Computed values

formula	symmetry	case	functional	hole transport effective mass m*σ from HSE06 bands [m_e]
cubic AlN	F-43m	-	a thermal average over PBEsol's bands (fitted to HSE06's, with spin-orbit coupling)	1.376
Al2InSb3	P-4m2	carriers: holes	a thermal average over PBEsol's bands (fitted to HSE06's, with spin-orbit coupling)	0.390